DFT results

crystal  space group  functional  reflectance (λ = 450 nm) [%]  reflectance (λ = 550 nm) [%]  reflectance (λ = 633 nm) [%]  reflectance (λ = 650 nm) [%]
Ca2Pd3Ge2  Pmma, #51  DFT-r2SCAN  46  56  64  64
SrRhPtGa2  I-4m2, #119  DFT-r2SCAN  50  59  58  56
BaAu2ZnGa  I-4m2, #119  DFT-r2SCAN  65  62  66  65
Ba2Ni2Zn  Immm, #71  DFT-r2SCAN  50  51  52  53
HfNiRuGa  F-43m, #216  DFT-r2SCAN  47  44  46  46
Sc4Ni2Ga5  P2/m, #10  DFT-r2SCAN  49  50  57  59
Y2PtAuGa4  Amm2, #38  DFT-r2SCAN  51  53  55  55
Sc3PTe2  C2/m, #12  DFT-r2SCAN  30  29  31  31